We ran r²SCAN+U on BaEr2NiO5 (Immm) and found that its mean Bader charge (Ba) is 1.55 e, its mean Bader charge (Er) is 2.14 e, its mean Bader charge (Ni) is 1.25 e and its mean Bader charge (O) is -1.42 e. When K2TiSnO4 (Pmmn, no. 59) is calculated with r2SCAN, the mean Bader charge (K) is 0.83 e, the mean Bader charge (Ti) is 2.18 e, the mean Bader charge (Sn) is 1.37 e and the mean Bader charge (O) is -1.30 e. We ran r²SCAN+rVV10 on Cs3YU2Te6 (C2/m) and found that its mean Bader charge (Cs) is 0.75 e, its mean Bader charge (Y) is 1.88 e, its mean Bader charge (U) is 1.73 e and its mean Bader charge (Te) is -1.27 e. We ran r2SCAN on TbCoC (P42/mmc, no. 131) and found that its mean Bader charge (Tb) is 1.70 e, its mean Bader charge (Co) is -0.06 e and its mean Bader charge (C) is -1.64 e. We ran r2SCAN on La2Mg4CoPt (Amm2, no. 38) and found that its mean Bader charge (La) is 1.11 e, its mean Bader charge (Mg) is 0.98 e, its mean Bader charge (Co) is -2.88 e and its mean Bader charge (Pt) is -3.28 e. When Ti6TaPt5 (P2/m, no. 10) is calculated with r2SCAN, the mean Bader charge (Ti) is 1.40 e, the mean Bader charge (Ta) is -0.16 e and the mean Bader charge (Pt) is -1.65 e. We ran r2SCAN on Zr4CuSi4 (C2/m, no. 12) and found that its mean Bader charge (Zr) is 1.37 e, its mean Bader charge (Cu) is -0.58 e and its mean Bader charge (Si) is -1.22 e. When K2TcBr5Cl (I4mm, no. 107) is calculated with r²SCAN+rVV10, the mean Bader charge (K) is 0.88 e, the mean Bader charge (Tc) is 1.47 e, the mean Bader charge (Br) is -0.53 e and the mean Bader charge (Cl) is -0.60 e. We ran r²SCAN+rVV10 on RbPdPSe4 (I4/mcm, no. 140) and found that its mean Bader charge (Rb) is 0.82 e, its mean Bader charge (Pd) is 0.20 e, its mean Bader charge (P) is 0.52 e and its mean Bader charge (Se) is -0.39 e. We ran r²SCAN+U on Rb2Cu(CO3)2 (C2/m, no. 12) and found that its mean Bader charge (Rb) is 0.89 e, its mean Bader charge (Cu) is 1.21 e, its mean Bader charge (C) is 2.34 e and its mean Bader charge (O) is -1.28 e. We ran r2SCAN on HoPd2Ge2 (I4/mmm, no. 139) and found that its mean Bader charge (Ho) is 1.70 e, its mean Bader charge (Pd) is -0.62 e and its mean Bader charge (Ge) is -0.24 e. We ran r2SCAN on Y2Rh2Al (C2/c, no. 15) and found that its mean Bader charge (Y) is 1.63 e, its mean Bader charge (Rh) is -2.16 e and its mean Bader charge (Al) is 1.08 e. We ran r²SCAN+rVV10 on Ba3Ta2S8 (P2/m, no. 10) and found that its mean Bader charge (Ba) is 1.54 e, its mean Bader charge (Ta) is 2.18 e and its mean Bader charge (S) is -1.12 e. When CaNb(PO4)2 (C2/m, no. 12) is calculated with r2SCAN, the mean Bader charge (Ca) is 1.70 e, the mean Bader charge (Nb) is 2.61 e, the mean Bader charge (P) is 3.88 e and the mean Bader charge (O) is -1.51 e. When SbClF8 (P-1, no. 2) is calculated with r²SCAN+rVV10, the mean Bader charge (Sb) is 3.40 e, the mean Bader charge (Cl) is 1.51 e and the mean Bader charge (F) is -0.61 e. When C18H14AuCl2PSe (P-1, no. 2) is calculated with r²SCAN+rVV10, the mean Bader charge (Au) is 0.54 e, the mean Bader charge (C) is -0.15 e, the mean Bader charge (P) is 2.23 e, the mean Bader charge (H) is 0.08 e, the mean Bader charge (Se) is -0.14 e and the mean Bader charge (Cl) is -0.52 e. When LaScF6 (Fm-3m, no. 225) is calculated with r2SCAN, the mean Bader charge (La) is 2.41 e, the mean Bader charge (Sc) is 2.28 e and the mean Bader charge (F) is -0.78 e. When K2Cd2O3 (P21/c, no. 14) is calculated with r2SCAN, the mean Bader charge (K) is 0.81 e, the mean Bader charge (Cd) is 1.12 e and the mean Bader charge (O) is -1.29 e. When Mn2Rh3Pt3 (Pmmm) is calculated with r2SCAN, the mean Bader charge (Mn) is 1.04 e, the mean Bader charge (Rh) is -0.15 e and the mean Bader charge (Pt) is -0.55 e. When Sr2Mg4InSn3 (P-4m2, no. 115) is calculated with r2SCAN, the mean Bader charge (Sr) is 1.38 e, the mean Bader charge (Mg) is 1.43 e, the mean Bader charge (In) is -1.28 e and the mean Bader charge (Sn) is -2.40 e. When IrTe5 (C2/m, no. 12) is calculated with r²SCAN+rVV10, the mean Bader charge (Ir) is -0.37 e and the mean Bader charge (Te) is 0.07 e. When W2CoP3 (C2/m, no. 12) is calculated with r2SCAN, the mean Bader charge (W) is 1.00 e, the mean Bader charge (Co) is 0.24 e and the mean Bader charge (P) is -0.75 e. When Ba3LaTa2O9 (P-3m1, no. 164) is calculated with r2SCAN, the mean Bader charge (Ba) is 1.57 e, the mean Bader charge (La) is 2.03 e, the mean Bader charge (Ta) is 2.83 e and the mean Bader charge (O) is -1.38 e. When CsNaNpTe3 (P21/m, no. 11) is calculated with r²SCAN+rVV10, the mean Bader charge (Cs) is 0.79 e, the mean Bader charge (Na) is 0.80 e, the mean Bader charge (Np) is 1.71 e and the mean Bader charge (Te) is -1.10 e. When Rh5Ga2Ge (Pbam, no. 55) is calculated with r2SCAN, the mean Bader charge (Rh) is -0.39 e, the mean Bader charge (Ga) is 0.70 e and the mean Bader charge (Ge) is 0.53 e. When Ti2Ru (Cmcm, no. 63) is calculated with r2SCAN, the mean Bader charge (Ti) is 0.93 e and the mean Bader charge (Ru) is -1.87 e. When K2LiMnP2 (Ibam, no. 72) is calculated with r2SCAN, the mean Bader charge (K) is 0.74 e, the mean Bader charge (Li) is 0.86 e, the mean Bader charge (Mn) is 0.90 e and the mean Bader charge (P) is -1.63 e. We ran r2SCAN on Ca2Mg3Zn4 (Cmce, no. 64) and found that its mean Bader charge (Ca) is 1.31 e, its mean Bader charge (Mg) is 1.29 e and its mean Bader charge (Zn) is -1.62 e. When TiNiIrPt (Pmmm, no. 47) is calculated with r2SCAN, the mean Bader charge (Ti) is 1.62 e, the mean Bader charge (Ni) is 0.08 e, the mean Bader charge (Ir) is -0.80 e and the mean Bader charge (Pt) is -0.90 e. We ran r²SCAN+U on Ba3MnTi2O9 (P63mc, no. 186) and found that its mean Bader charge (Ba) is 1.60 e, its mean Bader charge (Mn) is 1.96 e, its mean Bader charge (Ti) is 2.34 e and its mean Bader charge (O) is -1.27 e. When VIr5 (Cmmm, no. 65) is calculated with r2SCAN, the mean Bader charge (V) is 1.41 e and the mean Bader charge (Ir) is -0.28 e. When SnSbS2Br (P21/m, no. 11) is calculated with r²SCAN+rVV10, the mean Bader charge (Sn) is 1.02 e, the mean Bader charge (Sb) is 1.35 e, the mean Bader charge (S) is -0.90 e and the mean Bader charge (Br) is -0.56 e.